Sr2LaYAg2Se6 (space group Cm) was studied in DFT-PBEsol, where its density equals 5.814 g cm⁻³, its mean nearest-neighbour distance equals 2.809 Å, its length of lattice vector a equals 18.23 Å, its b lattice parameter equals 4.141 Å, its c-axis length equals 8.504 Å and its β (conventional cell) equals 103.6 °.

A (1 1 0)-oriented surface of GaCoRhNb (space group F4̄3m) (6.4 Å thick film) was studied in DFT-PBEsol, where its surface formation energy equals 1.91 J/m2.

Within r²SCAN+rVV10, a (213̄0)-oriented surface of hexagonal cadmium selenide (CdSe termination above CdSe) is found to have a half the trace of the surface stress tensor (tensile positive) of 0.2 N/m.

Within DFT-r2SCAN, Pu₂YNa₃S₆ (space group C2/m) is found to have an energy above hull (E_hull) of 0.0 meV atom⁻¹, a cohesive energy Ec of 4.64 eV atom⁻¹, a density of 4.94 g cm⁻³ and a ΔEf with SOC of -1.994 eV atom⁻¹.

Within DD-RSH-CAM, a V(O) center in MoTmO₄F (space group C2/m) (8j site at (0.21, 0.31, 0.16)) (remark: 4f levels left out) is found to have an ε(+2/+1) − Ev of 4.35 eV and an Ec − ε(+2/+1) of 2.97 eV.

PdAuIn2 (space group P-3m1) (-1.5% biaxial strain in the (0001) plane) was studied in DFT-HSE06 (remark: without LO-TO splitting), where its highest optical phonon frequency at Γ equals 183 cm⁻¹.

Nb2AlC (space group R3m) was studied in DFT-HSE06, where its minimum optical phonon frequency ω_min at the Γ point (imaginary modes negative) equals 179.3 cm⁻¹.

Within r²SCAN+U, NpUCl₆ (space group R3̄) is found to have a c-axis hole effective mass of 37 m₀.

Within DFT-r2SCAN, a (1 0 0)-oriented surface of InPt₂Cs (space group C2/c) is found to have a surface formation energy of 0.10 J/m2.

FeMn₂V₈ (space group C2/m) was studied in DFT-r2SCAN, where its shear modulus equals 81 GPa.

Within r²SCAN+U, V2MoF8 (space group C2/m) is found to have a formation energy from the elements of -2.93 eV atom⁻¹.

Within r²SCAN+U, RuCuSr₂O₆ (space group I4/m) is found to have an average Sr Bader charge of 1.64 e, an average Cu Bader charge of 1.27 e, an average Ru Bader charge of 2.21 e and an average O Bader charge of -1.13 e.

aluminum sulfide (space group C2/m) ((001) biaxial strain, ε = -1%) was studied in r²SCAN+D3(BJ), where its strain energy equals 1.839 meV atom⁻¹ and its average in-plane stress (tensile positive) equals -1.347 GPa.

Within strained cells' levels (r²SCAN, without spin-orbit coupling), GePoO4 (space group I41/a) (temperature: 900, bands: hse06, carriers: electrons, doping: 19) is found to have an electron deformation potential of 7.8 eV.

Al₂Ga₂Pr (space group I4/mmm) was studied in DFT-r2SCAN, where its shear modulus equals 32 GPa and its elastic modulus equals 85 GPa.

Within r²SCAN+rVV10, amorphous zirconium tantalum oxide (Ta/(Zr+Ta) = 0.28) (remark: a learned potential made the glass; this method failed its lab check; its conductivities tend to be low) is found to have a 100 K thermal conductivity by the Allen-Feldman (AF) method of 0.448 W/m·K, a 150 K thermal conductivity by the Allen-Feldman (AF) method of 0.634 W/m·K, a 200 K thermal conductivity by the Allen-Feldman (AF) method of 0.770 W/m·K, a 250 K thermal conductivity by the Allen-Feldman (AF) method of 0.866 W/m·K, a 400 K thermal conductivity by the Allen-Feldman (AF) method of 1.02 W/m·K and a 500 K thermal conductivity by the Allen-Feldman (AF) method of 1.07 W/m·K.

Al₄Sr₁₀Si₆O (space group Immm) was studied in DFT-r2SCAN, where its percentage change in lattice constant a for a volume change of 1% equals 0.34, its Δb/b (%) per 1% ΔV/V equals 0.29 and its % change in c per 1% change in cell volume equals 0.37.

Al₃Ir₂ (space group Immm) was studied in DFT-r2SCAN, where its formation energy from the elements equals -0.89 eV atom⁻¹.

Within r²SCAN+rVV10, P4₂/mnm MgF₂(110) covered by P4̄m2 AlInAs₂(100) [zincblende (110)] is found to have a work of separation W_sep of 0.45 J/m2, a shortest nearest-neighbour distance across the interface of 1.87 Å and a potential step due to the interface dipole of 0.41 eV.

Within DD-RSH-CAM, a N(O) center in anorthite (CAS2) (space group P1̄) (Wyckoff 2i, at 0.01 0.07 0.33 in direct coordinates) is found to have an ε(+3/+2) − Ev of 2.65 eV, an Ec − ε(+3/+2) of 6.83 eV, an acceptor ionization energy (0/−1) of 5.42 eV and an Ec − ε(0/−1) of 4.05 eV.

Within DFT-r2SCAN, Be₃Ba₃As₂PH₃ (space group R3) is found to have a formation energy from the elements of -0.82 eV atom⁻¹.

Within SevenNet-0 (machine-learned potential), VTa₂ (space group I4/mmm) is found to have a GH of 30.35 GPa, a Young's modulus E in the Hill approximation of 86.84 GPa, a second-order elastic constant C11 of 268.0 GPa, a second-order elastic constant C12 of 184.2 GPa, a second-order elastic constant C13 of 195.3 GPa and a second-order elastic constant C33 of 212.5 GPa.

Within r²SCAN+rVV10, Y₆Se₂S₃ (space group C2/m) is found to have a bulk modulus K of 84 GPa.

Zn₂AgPd₉ (space group P4/mmm) was studied in DFT-r2SCAN, where its interband contribution to ε2 at 3 eV equals 8.7 and its interband contribution to ε2 at 5 eV equals 5.1.